Calculated properties

1. FePt2Mn (No. 47): r2SCAN (remark: not the ground state) volume of the unit cell (Z = 1) 57.93 Å³
2. TiTaNb3Ru5 (No. 6): PBE volume of the unit cell 157.0 Å³, number of atoms in the cell 10, volume per atom 15.70 Å³